At the GGA-PBEsol level, Ca3Hf2O7 (space group I4/mmm) shows a me* of 0.51 m₀.